At the PBEsol level, the (010) surface of VW2Si6 in Immm (7.8 Å film) shows a surface energy of 2.65 J/m2. According to r2SCAN+U shifted to the HSE06 gap, Cs2CeCo2O6 in R-3m has a refractive index at long wavelengths of 1.98, an electronic permittivity of 3.92, a refractive index at 589 nm of 2.07, a birefringence at long wavelengths of 0.266, a birefringence at 589 nm of 0.331 and a Abbe number of 13. According to HSEsol, Ga3Al2N2As3 in I-4m2 has a calculated band gap of 0.00 eV. At the r2SCAN + SOC level, EuGe2-type SrGe2 (remark: The undoped crystal's own electrons and holes change the coefficient by 10 μV/K or more up to 10²⁰ per cm³ at 300 K, up to 10²⁰ at 600 K and up to 10²⁰ at 900 K, and the second set's often at heavier doping and lower temperature too. Those values, of which some even have their sign reversed, hang on the overlap, and on giving electrons and holes the same relaxation time. r2SCAN can close a real gap. HSE06 gives these bands no gap) shows a undoped Seebeck coefficient (a, 300 K) of -23 μV/K, a undoped Seebeck coefficient (a, 600 K) of -39 μV/K, a undoped Seebeck coefficient (a, 900 K) of -52 μV/K, a undoped Seebeck coefficient (c, 300 K) of 7 μV/K, a undoped Seebeck coefficient (c, 600 K) of 14 μV/K and a undoped Seebeck coefficient (c, 900 K) of 21 μV/K. At the r2SCANh level, MgSO3·5H2O in P1 shows a calculated least direct gap of 6.38 eV, a density of 1.94 g/cm³ and an energy above competing phases of 37 meV/atom. According to r2SCAN, SrYAuSe2S in Cmcm has an electron density of states mass of 0.34 m_e, an effective density of conduction states at 300 K of 5.1e+18 per cm³, a distance to the next conduction band of 0.24 eV, a hole mass of 0.59 m_e, a hole density of states mass of 0.69 m_e and an effective density of valence states at 300 K of 1.4e+19 per cm³. According to r2SCAN, Fr2LiGa3F12 in R-3m has an electrons per atom (filled shells, Ga 4s) of 0.4, a band centre from the valence band top (filled shells, Ga 4s) of -5.13 eV, an electrons per atom (filled shells, Ga 4p) of 0.6, a band centre from the valence band top (filled shells, Ga 4p) of -3.15 eV, an electrons per atom (filled shells, F 2p) of 5.7 and a band centre from the valence band top (filled shells, F 2p) of -1.48 eV. According to HSE06 + SOC, conduction electrons in MgAlO(PO4) in P21/c has a highest power factor over relaxation time (300 K) of 2.9 ×10¹⁰ W/(m K² s), a highest power factor over relaxation time (600 K) of 8.1 ×10¹⁰ W/(m K² s) and a highest power factor over relaxation time (900 K) of 15 ×10¹⁰ W/(m K² s). According to r2SCAN+U shifted to the HSE06 gap, Y2Co(SO4)2(TeO3)2 in P-1 has a refractive index at long wavelengths of 1.78, an electronic permittivity of 3.18, a refractive index at 589 nm of 1.81, a birefringence at long wavelengths of 0.091, a birefringence at 589 nm of 0.102 and a Abbe number of 42. According to PBEsol, Co5Cu2 in Immm has a volume of 10.7 Å³/atom. According to HSE06, a defect pair of an arsenic-on-boron antisite defect and a missing boron atom in cubic BAs in F-43m has a net spin moment (charge +1) of 2 μB, a net spin moment (charge 0) of 1 μB and a net spin moment (charge -1) of 0 μB. At the r2SCAN with HSE06 band edges level, interstitial H in Sc2Se3 in C2/m (in the growth that favours it most) shows a formation energy with Fermi level in mid gap of 1.39 eV. According to HSE06, BaAg2SnTe3Se in P1 has a calculated least direct gap of 0.66 eV, a calculated band gap with spin-orbit coupling of 0.68 eV and a calculated least direct gap with spin-orbit coupling of 0.68 eV. According to r2SCAN, NiSnTe in Pmn21 has a mean Bader basin volume (Ni) of 14.3 Å³, a mean Bader basin volume (Sn) of 22.9 Å³ and a mean Bader basin volume (Te) of 27.6 Å³. At the HSE06 level, the Sr(3d5/2) photoemission peak of inverse perovskite Sr3SnO (remark: The crystal has few states at the Fermi level, so the lifted electron may raise that level in the supercell, and the energy with it. In r2SCAN such crystals' lines lay up to 0.8 eV above those with the electron taken out) shows a binding energy from the Fermi level of 132.88 eV. At the r2SCAN level, double perovskite Sm2MgIrO6 (remark: without LO-TO splitting) shows a highest zone-center phonon frequency of 690 cm-1.